Simulation summary

We ran r²SCAN+SOC on n-type carriers in half-Heusler VRuSb (space group F-43m) (remark: The undoped crystal's own electrons and holes change the coefficient by 10 μV/K or more up to 10¹⁹ per cm³ at 600 K and up to 10²⁰ at 900 K, and the second set's often at heavier doping and lower temperature too. Those values hang on the gap, and on giving electrons and holes the same relaxation time. HSE06 gives these bands a gap of 1.05 eV) and found that its thermopower at 900 K for a doping level of 1e+18 cm⁻³ is -34 uV/K, its thermopower at 900 K for a doping level of 1e+19 cm⁻³ is -90 uV/K, its thermopower at 900 K for a doping level of 1e+20 cm⁻³ is -287 uV/K and its thermopower at 900 K for a doping level of 1e+21 cm⁻³ is -192 uV/K.